First-principles data

Task: estimate the DFT-r2SCAN result for Ge2Sb2Te5 [Cm, monoclinic].
Answer: cell volume (18 atoms) 572.7 Å³

Task: estimate the DFT-PBEsol result for Ag2Pt [P-3m1, trigonal].
Answer: volume of the unit cell 47.59 Å³, number of formula units Z 1 and volume per atom 15.86 Å³

Task: estimate the EAM (force field) result for TiZr3Co4 [Pmmm] (remark: doubtful: it relaxed to a cell whose proportions differ from the given one's by over 8%).
Answer: unit cell volume 124.4 Å³ and number of formula units Z 1

Q: What does PET-OMat-S (machine-learned potential) give for GeC [P3m1, trigonal]?
A: The unit cell volume is 122.0 Å³ and the number of formula units Z is 5.

Q: What does r2SCAN+U give for FeK3F6 [P2_1/c, monoclinic]?
A: The volume of the unit cell (Z = 2) is 329.4 Å³ and the volume per atom is 16.47 Å³.

Q: What does DFT-HSE06 give for NiCs2F6 [Fm-3m, cubic]?
A: The volume of the conventional unit cell is 736.6 Å³ and the number of formula units Z is 4.

Q: What does PET-OMAD-S (machine-learned potential) give for AgCd2AlSe4 [Cm]?
A: The cell volume V (Z = 2) is 418.2 Å³.

Task: estimate the DFT-PBEsol result for PNbO4 [Cmmm, orthorhombic].
Answer: cell volume (12 atoms) 113.3 Å³ and volume per atom 9.445 Å³

Task: estimate the AM05 result for SnTiTe [P4/nmm, tetragonal].
Answer: unit-cell volume 129.7 Å³ and number of atoms in the cell 6

Q: What does optB86b-vdW give for Rb4Ge(P2S6)2 [C2/c]?
A: The volume of the conventional unit cell (Z = 4) is 2246 Å³.

Q: What does DFT-r2SCAN give for WMoAg4O8 [F-43m, cubic]?
A: The unit cell volume is 810.8 Å³ and the number of formula units Z is 4.

Q: What does SevenNet-l3i5 (machine-learned potential) give for Ba2SrCdFe2O6 [C2/m]?
A: The conventional cell volume is 388.8 Å³ and the number of formula units Z is 2.

Q: What does DFT-r2SCAN give for CrNa2O3 [Cc, monoclinic]?
A: The unit-cell volume (24 atoms) is 307.9 Å³.

Task: estimate the DFT-r2SCAN result for Sc4V2Al3C3 [C2/c].
Answer: cell volume V 726.7 Å³ and number of formula units Z 4

Task: estimate the r2SCAN+rVV10 result for AgPdMgNaSb2 [Pmm2, orthorhombic].
Answer: unit cell volume (6 atoms) 132.9 Å³

Q: What does DFT-r2SCAN give for Hf2Mg2SbAs [Cmcm, orthorhombic]?
A: The unit cell volume is 517.3 Å³ and the number of formula units Z is 4.

Task: estimate the DFT-r2SCAN result for CuLuBa2O4 [P4/mmm, tetragonal].
Answer: unit cell volume (8 atoms) 147.6 Å³

Q: What does PET-OMat-S (machine-learned potential) give for CdZn2C3N6 [C2/m, monoclinic]?
A: The unit cell volume is 285.0 Å³ and the number of atoms in the cell is 24.

Q: What does OFR2 give for L12 Pd3Yb?
A: The conventional cell volume is 63.84 Å³, the number of formula units Z is 1 and the volume per atom is 15.96 Å³.

Q: What does DFT-r2SCAN give for Zr2ScSrBaN5 [Imm2, orthorhombic]?
A: The conventional cell volume is 334.0 Å³ and the number of atoms in the cell is 20.

Task: estimate the DFT-r2SCAN result for GaInIr2W2 [P-4m2, tetragonal].
Answer: cell volume 108.5 Å³ and number of atoms in the cell 6

Task: estimate the rVV10 result for molysite (FeCl3) [R-3] (remark: not the ground state).
Answer: volume of the conventional unit cell (hexagonal axes, 24 atoms) 556.6 Å³

Task: estimate the DFT-r2SCAN result for CsMgNpF6 [Imma].
Answer: cell volume 611.6 Å³ and number of formula units Z 4

Task: estimate the DFT (LDA) result for zinc-blende BP [F-43m].
Answer: unit cell volume 90.53 Å³ and number of formula units Z 4

Task: estimate the DFT-PBEsol result for CuSO4 [P-42c, tetragonal].
Answer: unit-cell volume 158.1 Å³, number of formula units Z 2 and volume per atom 13.17 Å³

Task: estimate the PBE+D3(BJ) result for 1T-PtTe2.
Answer: cell volume (3 atoms) 71.69 Å³ and volume per atom 23.90 Å³

Q: What does PET-OMat-S (machine-learned potential) give for Al3CuAg [P3m1, trigonal]?
A: The unit cell volume (15 atoms) is 248.1 Å³.

Q: What does DFT-r2SCAN give for K3Sb [P63/mmc]?
A: The unit-cell volume is 344.4 Å³ and the number of atoms in the cell is 8.

Q: What does BEEF-vdW give for Sn7HgPt4 [P-43m, cubic]?
A: The unit cell volume (12 atoms) is 287.2 Å³ and the volume per atom is 23.93 Å³.

Q: What does PET-MAD-S 1.6 (machine-learned potential) give for vacancy-ordered double perovskite SnCs2Cl6?
A: The unit cell volume (36 atoms) is 1148 Å³ and the volume per atom is 31.89 Å³.

Q: What does SevenNet-l3i5 (machine-learned potential) give for Ni3O8 [R-3, rhombohedral] (remark: not the ground state)?
A: The unit cell volume (hexagonal axes, 33 atoms) is 347.2 Å³ and the volume per atom is 10.52 Å³.

Task: estimate the PET-OMat-S (machine-learned potential) result for Ti3VO8 [Cm].
Answer: conventional cell volume 292.3 Å³, number of atoms in the cell 24 and volume per atom 12.18 Å³